r2SCAN meta-GGA gives LiTlZn2O4 (space group I-42m) an electron effective mass mn* (density of states) of 0.21 mₑ, an effective density of states for electrons at T = 300 K of 2.4e+18 per cm³, an E_CB2 − E_CB1 of 4.90 eV, a mh* of 1.7 mₑ, a valence-band density-of-states effective mass of 3.4 mₑ and an effective valence band density of states (300 K) of 1.5e+20 per cm³. r2SCAN meta-GGA gives CsKPdF6 (space group P3m1) an energy above the ground-state hull of 21 meV atom⁻¹, a cohesion energy of 3.54 eV/atom and a theoretical density of 4.17 g cm⁻³. DFT (PBEsol) gives Be2Hg2Zn3Te7 (space group R3m) an elastic tensor component C13 of 31.18 GPa, an elastic tensor component C33 of 98.85 GPa, an elastic tensor component C44 of 19.61 GPa, a Poisson's ratio (Hill) of 0.305, an aggregate compressional wave velocity VP of 3.499 km/s and a transverse elastic wave velocity in the polycrystal of 1.853 km/s. r2SCAN meta-GGA predicts that Sr3MnTiO7 (space group I4mm) has a modulus of rigidity (G) of 94 GPa and a Young's modulus of 235 GPa. r²SCAN+rVV10 gives the hexagonal Ti (0001)/cubic LiBr (100) interface, lattice match 2 (remark: this method failed a lab check: work of separation) an ideal work of separation (W_sep) of 0.645 J m-2. rMS-RPBEl predicts that Bi6CaSr (space group Amm2) (remark: doubtful: it includes the strain energy of another functional's geometry) has a heat of formation of -0.43 eV/atom. r²SCAN+U+rVV10 gives Fr2WBr6 (space group Fm-3m) a maximum spin moment within an atomic sphere of 1.41 μB. DFT (PBEsol) predicts that SnSr4BaS6 (space group C2/m) has a heat of formation of -1.87 eV/atom. r²SCAN shifted to the HSE06 gap predicts that RbSrCO3F (space group P-6m2) has a n⊥c (λ = 589 nm) of 1.57 and a refractive index for 589 nm light polarised parallel to the c-axis of 1.47. r2SCAN meta-GGA gives Fe2Ge (space group P-62m) a d ln M/d ln V of 0.59 and a K of 159 GPa. r²SCAN+rVV10 gives Sn6PTe3S2 (space group C2/m) a real part of the dielectric function at 633 nm of -2.9 and an ε2 at 633 nm of 52. HSE06 + spin-orbit coupling predicts that electrons in SrGa2S4 (space group Cccm) has a max. power factor/τ (Seebeck magnitude ≥ 100 μV/K, T = 300 K) of 4.1 ×10¹⁰ W/(m K² s).